Calculated properties

According to DFT-r2SCAN, AuCu3-type ScIn3 (Pm-3m, #221) has an electron-phonon coupling constant λ of 0.538 and an average distance an electron travels between collisions at 300 K of 8.409 nm.